Computed values

SnSe2O6 in P21/c was studied in DFT-PBE, where its volume of the conventional unit cell (Z = 2) equals 288.9 Å³ and its volume per atom equals 16.05 Å³.
Co4MnNi3 in No. 115 was studied in DFT-PBE, where its volume of the conventional unit cell (8 atoms) equals 89.04 Å³.
Within MACE-MPA-0+D3(BJ) (machine-learned potential), CdCl2 in No. 166 is found to have a volume of the conventional unit cell (hexagonal axes) of 222.7 Å³, a number of formula units Z of 3 and a volume per atom of 24.74 Å³.
AlC4SiW6 in No. 187 was studied in DFT-PBEsol, where its volume of the conventional unit cell (Z = 1) equals 145.3 Å³ and its volume per atom equals 12.11 Å³.
Within HISS, BCu4Ni2Ti2 in No. 139 is found to have a volume of the conventional unit cell (Z = 2) of 215.5 Å³ and a volume per atom of 11.97 Å³.
BrO4Sb3 in No. 123 was studied in DFT-HSE06, where its volume of the conventional unit cell (Z = 1) equals 131.8 Å³ and its volume per atom equals 16.47 Å³.
CdSiN2 in I-42d was studied in DFT (LDA), where its volume of the conventional unit cell (16 atoms) equals 183.0 Å³.
CuCNS in P63mc was studied in DFT-r2SCAN, where its volume of the conventional unit cell equals 135.5 Å³ and its number of formula units Z equals 2.
Within rMS-RPBEl, BaCdNi2 in No. 166 is found to have a volume of the conventional unit cell (hexagonal axes) of 279.1 Å³ and a number of atoms in the cell of 12.
Within r2SCAN+rVV10, CdI2O2Sn2 in No. 12 is found to have a volume of the conventional unit cell of 349.8 Å³, a number of atoms in the cell of 14 and a volume per atom of 24.98 Å³.
AlAsInSb in No. 156 was studied in PET-MAD-S 1.6 (machine-learned potential), where its volume of the conventional unit cell equals 115.7 Å³ and its number of atoms in the cell equals 4.
CsCl-type CoSi was studied in WC, where its volume of the conventional unit cell (2 atoms) equals 20.97 Å³.
Within DFT-r2SCAN, In4Ni2Tm5 in No. 55 is found to have a volume of the conventional unit cell of 489.3 Å³ and a number of atoms in the cell of 22.
BaSn in No. 63 was studied in DFT-r2SCAN, where its volume of the conventional unit cell equals 319.7 Å³ and its number of atoms in the cell equals 8.
Ba4MnO5 in No. 59 was studied in DFT-PBE, where its volume of the conventional unit cell equals 388.6 Å³, its number of atoms in the cell equals 20 and its volume per atom equals 19.43 Å³.
Within PET-OMat-S (machine-learned potential), AlAsGaSb in No. 6 is found to have a volume of the conventional unit cell (8 atoms) of 215.0 Å³.